Calculations on the (1 0 0) face of lithium nickel vanadium oxide LiNiVO4 (space group P4122) (slab: large) with the study of adsorption in HSE06+D4 (starting from r2SCAN+rVV10's structures) yield an energy of adsorption of N2 from the D4-corrected HSE06 hybrid functional of -0.25 eV.